We ran r2SCAN on InRhO3 (space group No. 14) and found that its volume of the unit cell is 440.8 Å³ and its number of atoms in the cell is 40.